When a (001)-oriented HgIn4Te3 surface in Pmn21 (terminated by In over 3 In) is calculated with r2SCAN+rVV10, the workfunction is 3.86 eV. When a (100)-oriented Li2Ca surface in Fd-3m (terminated by 2 Li over Ca) is calculated with r2SCAN, the workfunction is 2.97 eV.